trigonal CaZrTeO6 (P-31c), positive charge carriers (holes) by HSE06+SOC (remark: The holes are so heavy that they may hop rather than move in bands, which the calculation assumes) → Seebeck coefficient at 600 K (doping 1e+18 per cm³) 861 μV/K, Seebeck coefficient at 600 K (doping 1e+19 per cm³) 662 μV/K, Seebeck coefficient at 600 K (doping 1e+20 per cm³) 464 μV/K, Seebeck coefficient at 600 K (doping 1e+21 per cm³) 264 μV/K
CuAlSeS (Cc), holes by HSE06+SOC → highest power factor over relaxation time (with a coefficient of at least 100 microvolt per K, 300 K) 6.1 ×10¹⁰ W/(m K² s)
trigonal Sr3Hf2PbO9 (P-3m1) by TM → mean electron effective mass 0.47 electron masses
tetragonal CaCoGe (P4/nmm) by r²SCAN → shear modulus 44 GPa, Young's modulus 108 GPa
Ti3W4, (0001) film, about 13 Å thick ({111} on the underlying cubic axes) by HSE06 → theoretical band gap 0.00 eV
hexagonal AuInSn (P6_3mc) by r²SCAN → resistivity from phonons at 300 K (in the basal plane) 23.14 μΩ cm, resistivity from phonons at 300 K (along c) 31.50 μΩ cm, electron-phonon coupling constant λ 1.097, electrons' mean free path at 300 K 4.323 nm
MgAgAu2Zn (P21/m) by r²SCAN → states at the Fermi level per eV per atom of its element (Ag 4d) 0.034, states at the Fermi level per eV per atom of its element (Au 5d) 0.050, states at the Fermi level per eV per atom of its element (Zn 3d) 0.004
orthorhombic perovskite LaGaO3 by r2SCANh → theoretical band gap 5.38 eV [experiment: band gap 4.4 eV (orthorhombic perovskite)]